Simulation summary

Within r2SCANh, a beryllium-for-tin substitution in stannite SnHgCu2Se4 (1 in 4) is found to have a calculated widest gap near the Fermi level of 0.303 eV and a calculated gap between filled and empty levels of 0.000 eV. In experiments on undoped SnHgCu2Se4 (stannite, I-42m), the band gap is 0.17 eV (300 K, direct).

Within r2SCAN+rVV10, Be4HgS2Te3 [R3m] is found to have a calculated smallest direct gap of 0.213 eV.

Within r2SCAN meta-GGA, CoLuGe [Pnma] is found to have a shear modulus of 74.5 GPa, a Young's modulus of 182 GPa, a Poisson ratio of 0.22, a density of 10.2 g/cm³, a hydrostatic bulk modulus of 107 GPa and a universal anisotropy index of 0.24.

Within mBEEF, AlTaNi2 [P4/mmm] is found to have a density of states within about 0.2 eV of the Fermi level of 0.630 states/eV per atom and a mean Fermi velocity of 4.780 10⁵ m/s.

CdBeSi2P4 [I-4] (at 300 K) was studied in r2SCAN meta-GGA, where its lattice thermal conductivity (a) equals 21 W/(m K), its lattice thermal conductivity (b) equals 21 W/(m K) and its lattice thermal conductivity (c) equals 20 W/(m K).

Within BEEF-vdW, Pt8Ce [I4/mmm] (compare: mixture) is found to have a formation energy in BEEF-vdW of -0.423 eV per atom, a spread of the formation energy over BEEF-vdW's ensemble of 0.043 eV per atom, a spread of the energy above the mixture of its competing phases of 41 meV per atom and a share of the ensemble in which it lies below the mixture of its competing phases of 13 %.

Within Meep, on r2SCAN+rVV10 with the gap of HSE06, BiSbTe2S [R3m] is found to have a wire-grid extinction ratio at 193 nm of 4.2 dB and a wire-grid transmittance at 193 nm of 18 %.

Within r2SCAN meta-GGA, ZnIr2Ni5 [Fmm2] (remark: metallic, and in good metals electrons carry most of the heat) is found to have a bulk over shear modulus of 2.76, a longitudinal sound speed of 5.12 km/s, a transverse sound speed of 2.53 km/s, a mean sound speed of 2.84 km/s, a Debye temperature of 371 K and a minimum lattice thermal conductivity of 1.1 W/(m K).

Within r2SCAN with HSE06 band edges, Rh in contact with AlGaN2(0001) (remark: this method failed its lab check) is found to have an electron barrier of 2.54 eV and a hole barrier of 1.64 eV.

SrCaRh2Zn [Imm2] was studied in r2SCAN meta-GGA, where its reflectance (450 nm) equals 43 %, its reflectance (550 nm) equals 48 %, its reflectance (633 nm) equals 49 % and its reflectance (650 nm) equals 49 %.

C14H14N2S3 [P-1] was studied in r2SCAN+SOC, where its r2SCAN gap with the coupling equals 2.20 eV.

Within r2SCAN meta-GGA, an isolated Cu impurity in ordered Hf0.25Ti0.75N [Pm-3m] (remark: it replaces Ti) is found to have a heat of solution at saturation of 1.91 eV and a change of volume of 0.8 Å³ per solute atom.

Within r2SCAN shifted to the HSE06 gap, ReLa2O5 [I4/m] is found to have a calculated onset above band gap of 0.07 eV, an onset of direct absorption at 10 per μm of 3.90 eV, a direct absorption at 589 nm of 0.00 per μm and an efficiency of an ideal solar cell 0.5 μm thick by direct absorption of 13.6 %.

Within r2SCAN meta-GGA, a complex of a chlorine-for-selenium substitution and a selenium monovacancy in zinc-blende ZnSe (remark: the host may rearrange around Cl_Se–v_Se(+1)) is found to have a binding energy (positive if they attract) (Cl_Se(+1) + v_Se(0) → Cl_Se–v_Se(+1)) of 0.33 eV.

Within r2SCAN meta-GGA, CuPt3Rh2 [P4/mmm] is found to have a mean Bader basin volume (Rh) of 13.4 Å³, a mean Bader basin volume (Pt) of 16.1 Å³ and a mean Bader basin volume (Cu) of 10.2 Å³.

Within BEEF-vdW, rutile nickelous fluoride [P42/mnm] is found to have a largest spin moment on one atom of 1.639 μB. In experiments on it, the ordered moment is 2 μB (tetragonal, for Ni, 23 K).

Within r2SCAN meta-GGA, InCu2BS4 [I-4] is found to have a powder d of 42.0 pm/V, a largest d with pump and harmonic polarised alike of 57.4 pm/V and a Miller ratio of 0.138 pm/V.

Within r2SCAN meta-GGA, SmMn4Al8 [I4/mmm] is found to have an energy of formation of -0.36 eV/atom.

Al3Co4Fe [P4/mmm] was studied in r2SCAN meta-GGA, where its lowest optical phonon at the zone centre (negative if imaginary) equals 127.5 cm⁻¹.

Within r2SCAN meta-GGA, the (10-10) surface of wurtzite CdSe [P63mc] is found to have a surface ionization energy of 5.96 eV. In experiments on CdSe (P63mc), the surface ionisation energy is 6.65 eV.

Within LDA+SOC, TlLi2PO4 [I-42m] (-0.5% uniaxial strain along [100]) is found to have a calculated band gap of 3.03 eV.

Zn2Rh5Fe [I4/mmm] was studied in r2SCAN+SOC, where its magnetic anisotropy constant equals -1.15 MJ/m³ and its magnetic anisotropy energy equals -0.77 meV per magnetic atom.

Within HSE06+SOC, an AlAs/InGaAs (In fraction 0.0625) heterostructure, (001) orientation, at the in-plane lattice constant of GaAs is found to have an electron barrier from the first layer into the second of -0.168 eV, a hole barrier from the first layer into the second of -0.612 eV, a calculated first layer's gap of 1.971 eV and a calculated second layer's gap of 1.191 eV.

Ba2CaS3 [P-3m1] was studied in r2SCAN meta-GGA, where its bulk modulus equals 49 GPa.

Ca4AsSe2I [P2/m] was studied in r2SCAN+rVV10, where its energy above hull equals 65 meV/atom, its cohesive energy equals 4.28 eV/atom, its density equals 3.90 g/cm³ and its formation energy with spin-orbit coupling equals -1.925 eV/atom.

HgSnPb2Se4 [P2/m] was studied in MS2, where its density of states within about 0.2 eV of the Fermi level equals 0.121 states/eV per atom.

Within r2SCAN meta-GGA, GaCu4La2Si3 [P-4m2] is found to have an interband ε2 (3 eV) of 13 and an interband ε2 (5 eV) of 8.9.

Within DFT-LDA, MgCaO2 [R-3m] (-0.8% biaxial strain in the (0001) plane) is found to have an energy relative to the unstrained cell of 1.379 meV/atom and a mean in-plane stress, positive in tension of -2.520 GPa.

Mg14NbBi [P-6m2] was studied in r2SCAN meta-GGA, where its states at the Fermi level equals 0.50 per eV per atom.

SnGaBrCl4 [C2/m] was studied in HSE06 hybrid DFT, where its calculated least direct gap equals 3.97 eV, its calculated band gap with spin-orbit coupling equals 3.87 eV and its calculated least direct gap with spin-orbit coupling equals 3.93 eV.

BaMg2In2 [P4/nmm] was studied in r2SCAN meta-GGA, where its wavelength (dip in reflectance) equals 740 nm and its reflectance (dip in reflectance) equals 46 %.

Within revTPSS, tin(II) tungstate [I41md] is found to have a density of states within about 0.4 eV of the Fermi level of 0.511 states/eV per atom.